First-principles data

* ordered Hf0.5Zr0.5N (R-3m, no. 166): Eliashberg theory (on r2SCAN's linear response, with PBEsol's spin-orbit correction) r2SCAN superconducting coherence length in the clean limit, including any spin-orbit correction 52 nm, λ × mean-squared phonon energy from r2SCAN (SOC correction included, if any) 1164 meV², r2SCAN logarithmically averaged phonon energy ħω_log, with the spin-orbit coupling correction if any 25.8 meV